HfTe<sub>5</sub>(010)/Re(10-10) stack | r2SCAN+rVV10 | ideal work of separation: 1.81 J/m2 | minimum interfacial distance: 2.63 Å | Φ(HfTe<sub>5</sub>) − Φ(Re): -0.05 eV
P4/mmm NbIr(101) on P63/mmc Mg(10-11), fit 2 | r2SCAN+rVV10 | ideal work of separation: 2.67 J/m2 | minimum interfacial distance: 2.58 Å | Φ(NbIr) − Φ(Mg): 0.450 eV
tetragonal zirconia-type HfO<sub>2</sub>(101)/Pd(001) interface | r2SCAN+rVV10 (remark: this method failed a lab check: a work of adhesion's change between two substrates) | ideal work of separation: 1.37 J/m2 | adhesion energy W<sub>ad</sub> (capped at twice the metal's surface energy): 1.37 J/m2 | θ<sub>c</sub>: 110 degrees
Cmcm MgTi2O5(001) on P-3m1 Nd2O3(0001) | r2SCAN+rVV10 | ideal work of separation: 1.77 J/m2 | minimum interfacial distance: 1.83 Å | interface dipole: 0.647 eV
Hf(0001)/CdCl<sub>2</sub>(0001) stack | r2SCAN+rVV10 (remark: this method failed a lab check: work of separation) | ideal work of separation: 1.67 J/m2
Ba<sub>3</sub>MgNb<sub>2</sub>O<sub>9</sub>(01-11)/BaSnO<sub>3</sub>(100) stack | r2SCAN+rVV10 | ideal work of separation: 2.96 J/m2 | minimum interfacial distance: 2.01 Å | interface dipole: -2.13 eV
Cu(110)/AgAlTe<sub>2</sub>(110) stack | r2SCAN+rVV10 (remark: this method failed a lab check: work of separation) | ideal work of separation: 1.68 J/m2
B-terminated W<sub>2</sub>B(001)/Au(111) interface | r2SCAN+rVV10 | ideal work of separation: 2.54 J/m2 | adhesion energy W<sub>ad</sub> (capped at twice the metal's surface energy): 2.45 J/m2 | θ<sub>c</sub>: 0 degrees | interface spacing: 1.76 Å
F-43m CdS(110) on Pna21 BiInO3(010) | r2SCAN+rVV10 | ideal work of separation: 1.18 J/m2 | minimum interfacial distance: 2.21 Å | interface dipole: 0.53 eV
Sb<sub>2</sub>Te<sub>3</sub>(0001)/Al<sub>4</sub>C<sub>3</sub>(0001) stack | r2SCAN+rVV10 | ideal work of separation: 0.37 J/m2 | minimum interfacial distance: 3.15 Å | interface dipole: 0.47 eV
CaTi<sub>2</sub>O<sub>4</sub>(001)/TaS<sub>2</sub>(0001) stack | r2SCAN+rVV10 | ideal work of separation: 2.36 J/m2 | minimum interfacial distance: 2.71 Å | Φ(CaTi<sub>2</sub>O<sub>4</sub>) − Φ(TaS<sub>2</sub>): -3.16 eV
tetragonal PbTiO<sub>3</sub>(210)/CaHBr(001) stack | r2SCAN+rVV10 | ideal work of separation: 0.580 J/m2 | minimum interfacial distance: 2.33 Å | interface dipole: -0.236 eV
Sn(100)/CuAu<sub>3</sub>(111) stack | r2SCAN+rVV10 | ideal work of separation: 1.61 J/m2 | minimum interfacial distance: 2.73 Å | Φ(Sn) − Φ(CuAu<sub>3</sub>): -0.865 eV
Pnma SrH2(001) on P63/mmc WSe2(0001) | r2SCAN+rVV10 | ideal work of separation: 0.333 J/m2 | minimum interfacial distance: 3.01 Å | interface dipole: -0.0473 eV
Fm-3m SrF2(110) on I-42m Cu2CdSnS4(001) | r2SCAN+rVV10 | ideal work of separation: 0.324 J/m2 | minimum interfacial distance: 2.12 Å | interface dipole: -0.772 eV
NbB<sub>2</sub>(10-11)/Zr(0001) stack | r2SCAN+rVV10 | ideal work of separation: 4.24 J/m2 | minimum interfacial distance: 2.36 Å | Φ(NbB<sub>2</sub>) − Φ(Zr): 0.00205 eV
bilayer AgBiP2S6 | r2SCAN+rVV10 (remark: this method failed a lab check: work of separation) | W<sub>sep</sub>: 0.306 J/m2
MnF<sub>2</sub>(100)/GaAs(110) stack | r2SCAN+rVV10 | ideal work of separation: 0.29 J/m2 | minimum interfacial distance: 3.01 Å | interface dipole: 0.53 eV
PtSe<sub>2</sub>(0001)/BaO(100) stack | r2SCAN+rVV10 (remark: this method failed a lab check: work of separation) | ideal work of separation: 0.45 J/m2
YB<sub>2</sub>(11-20)/Cu(100) stack, coincidence cell 2 | r2SCAN+rVV10 | ideal work of separation: 2.87 J/m2 | minimum interfacial distance: 2.08 Å | Φ(YB<sub>2</sub>) − Φ(Cu): -1.55 eV
hexagonal MoS<sub>2</sub>(0001)/LaSeF(0001) stack | r2SCAN+rVV10 | ideal work of separation: 0.22 J/m2 | minimum interfacial distance: 2.81 Å | interface dipole: 0.21 eV
Na(110)/Nb<sub>2</sub>O<sub>5</sub>(111) stack | r2SCAN+rVV10 (remark: this method failed a lab check: work of separation) | ideal work of separation: 1.34 J/m2
Hf(10-11)/InGaO<sub>3</sub>(10-10) stack | r2SCAN+rVV10 (remark: this method failed a lab check: work of separation) | ideal work of separation: 4.57 J/m2
Mo<sub>2</sub>N(001)/PbSe(100) stack | r2SCAN+rVV10 (remark: this method failed a lab check: work of separation) | ideal work of separation: 1.47 J/m2